Calculated properties

Task: estimate the GGA-PBEsol result for monoclinic MgHg2STe2 (space group Cm).
Answer: unit cell volume 366.2 Å³ and number of atoms in the cell 12